Sr13Mg2 (P-1) / r2SCAN / 11 component of the elastic stiffness tensor in Voigt notation 25.2 GPa / 12 component of the elastic stiffness tensor in Voigt notation 7.5 GPa / 13 component of the elastic stiffness tensor in Voigt notation 6.8 GPa / 22 component of the elastic stiffness tensor in Voigt notation 22.2 GPa / 23 component of the elastic stiffness tensor in Voigt notation 10.5 GPa / 33 component of the elastic stiffness tensor in Voigt notation 20.6 GPa
Pd<sub>2</sub>Ga deposited on InGaP<sub>2</sub> (110) / r2SCAN with HSE06 band edges (remark: this method failed its lab check) / φ<sub>Bn</sub> 0.86 eV / φ<sub>Bp</sub> 0.88 eV
orthorhombic Ba<sub>4</sub>InO<sub>8</sub>Ta (Cmmm) / r2SCAN / valence-band separation E<sub>v1</sub> − E<sub>v2</sub> 0.00 eV
monoclinic MoNb<sub>9</sub>O<sub>25</sub> (C2) / r2SCAN+U / niobium 4d occupation number per atom 2.5 / Nb 4d-band center vs. E<sub>F</sub> (occupied states) -6.28 eV / molybdenum 4d occupation number per atom 3.3 / Mo 4d-band center vs. E<sub>F</sub> (occupied states) -6.79 eV / oxygen 2p occupation number per atom 4.8 / O 2p-band center vs. E<sub>F</sub> (occupied states) -5.10 eV
trigonal Ba<sub>2</sub>In<sub>6</sub>Sn (P-3m1) / r2SCAN / barium 5d density of states at the Fermi energy per eV per barium atom 0.47 / indium 5s density of states at the Fermi energy per eV per indium atom 0.077 / indium 5p density of states at the Fermi energy per eV per indium atom 0.31 / tin 5s density of states at the Fermi energy per eV per tin atom 0.076 / tin 5p density of states at the Fermi energy per eV per tin atom 0.20
α-BeCl2 (Ibam) / r2SCAN+D3 / E<sub>form</sub> -1.66 eV/atom [observed: formation enthalpy = -117.1 kcal/mol (α', direct combustion of elements)]
monoclinic AgS<sub>8</sub>Ta<sub>4</sub> (Pm) / r2SCAN+rVV10 / plasma energy ħω_p 2.17 eV / Fermi velocity v<sub>F</sub> (rms) 3.05 ×10⁵ m/s / resistivity–mean free path product (ρλ) 32.6 ×10⁻¹⁶ Ω m² / minimum plasma frequency 0.44 eV / maximum plasma frequency 3.19 eV / figure of merit ρλ along the optimal transport axis 15.3 ×10⁻¹⁶ Ω m²
tetragonal AgGaMg<sub>2</sub>S<sub>4</sub> (I-42m), Mg<sub>Ag</sub> / HSE06 (remark: further charges may be stable) / (+/0) CTL above the VBM 3.20 eV / (+/0) CTL below the CBM 0.06 eV